[r2SCAN+rVV10 with HSE06 band edges] YPd₃(111) (Pm3̄m) on SrCaSn(001) (Pnma) (remark: this method failed a lab check: a barrier's change between two metals on one substrate): n-type Schottky barrier = 0.45 eV, p-type Schottky barrier = 0.16 eV
[r2SCAN+U] MnFeTi₂O₆ (P1), at 600 K: ω at 50% κph accumulation (100 nm grains) = 93 1/cm, ω at 90% κph accumulation (100 nm grains) = 276 1/cm
[r2SCAN] PdAuZn₆ (C2/m): Pd 4d partial density of states at the Fermi level per eV per Pd atom = 0.13, Au 5d partial density of states at the Fermi level per eV per Au atom = 0.046, Zn 3d partial density of states at the Fermi level per eV per Zn atom = 0.005
[r2SCAN] Ti₂V₃C₅ (C2/m), (312̄) facet: work function Φ = 4.05 eV
[isotropic Eliashberg theory in r2SCAN] NbRhSi (Pnma): Tc (iso. Eliashberg, r2SCAN, incl. any SOC correction) = 0.0 K
[PBE0] wurtzite aluminum nitride (P6₃mc), (Ge_Al + Hf_Al) complex: ε(0/2+) − Ev = 4.29 eV, acceptor ionization energy (1−/0) = 5.11 eV, ε(2−/1−) − Ev = 5.74 eV
[HSE06] In₃Ga₂P₃As₂ (Imm2), +2% biaxial strain in the (001) plane, other dimensions held: minimum optical phonon frequency ω_min at the Γ point (imaginary modes negative) = 54.50 1/cm
[HSE06] SnGe₅Si₄ (P2₁): computed smallest direct band-gap energy Eg,dir = 0.90 eV, calculated density = 4.37 g/cc, energy relative to the most stable decomposition products = 46 meV atom⁻¹
[SG4] MgGeSbAs (P4̄), 2 + 2 superlattice: mean atomic volume = 27.0 Å3/atom
[HSE06] Cu(SCN)₂ (copper(II) thiocyanate) (P1̄), (100) facet, terminated by S over C, from the bulk band edges: conduction band minimum below the vacuum level = 4.83 eV
[r2SCAN+SOC] Tl₂TiF₆ (P3̄m1), electron transport (remark: The electrons are so heavy that they may hop rather than move in bands, which the calculation assumes): highest power factor normalised by the relaxation time at 300 K = 10 ×10¹⁰ W/(m K² s), highest power factor normalised by the relaxation time at 600 K = 7.4 ×10¹⁰ W/(m K² s), highest power factor normalised by the relaxation time at 900 K = 5.3 ×10¹⁰ W/(m K² s)
[r2SCAN] HfCuGe (P6₃/mmc): ε″ (interband, 3 eV) = 15, ε″ (interband, 5 eV) = 12